DFT results

When D88 Ti₅Si₃ (101̄0)/cubic YIr₂ (110) is calculated with r2SCAN+rVV10, the work of separation is 5.78 J/m², the shortest distance across is 2.31 Å and the contact potential is -0.80 eV.
When chalcopyrite MgGeAs₂ (100)/chalcopyrite MgGeP₂ (001), coincidence cell 4 is calculated with r2SCAN+rVV10, the work of separation is 2.56 J/m² and the shortest distance across is 2.41 Å.